First-principles data

Compound  Space group  Method  Result
ScZrP (scandium zirconium phosphide)  P-3m1, #164  r2SCAN  unit cell volume 130.8 Å³; number of atoms in the cell 6
ordered HfSn0.5Si0.25Ge0.25O4  P-4m2, #115  PET-OMat-S (machine-learned potential)  unit cell volume (24 atoms) 296.6 Å³; volume per atom 12.36 Å³
Li5Co2MnO8  P-1  r²SCAN+U  unit cell volume (32 atoms) 258.9 Å³
V2Fe3Ge  P63/mmc  r2SCAN  cell volume 154.9 Å³; number of atoms in the cell 12
BaCd2Sb2  P-3m1  PBE  volume of the conventional unit cell (5 atoms) 167.6 Å³
LaNiSi  I41md  PET-OMAD-S (machine-learned potential)  volume of the conventional unit cell 236.3 Å³; number of atoms in the cell 12
AgCu2I4  I-4  r2SCAN  conventional cell volume 455.3 Å³; number of atoms in the cell 14
BaSnS2 (barium tin sulfide)  Pm, #6  optB88-vdW  unit cell volume 117.3 Å³; number of formula units Z 1
TiB  Pnma  PET-OMat (a learned potential that was trained on PBE), at its own relaxed structure and not DFT's  volume of the unit cell (Z = 4) 85.44 Å³; volume per atom 10.68 Å³
Tl3GeTe3  R-3, #148  r²SCAN+rVV10  unit cell volume (hexagonal axes, 42 atoms) 1483 Å³
YRuIn5  P4/mmm  r2SCAN  unit-cell volume (Z = 1) 160.2 Å³
molybdenum trioxide  R3m, #160  r²SCAN+D4  conventional cell volume (hexagonal axes) 169.7 Å³; number of atoms in the cell 12